formula; space group; system; functional; median group velocity v_g of the heat carriers in the most thermally resistive direction [km/s]; median heat-carrier lifetime in the least thermally conductive direction [ps]
AgAuS2; C2/m; at 300 K; r2SCAN+rVV10; 0.85; 10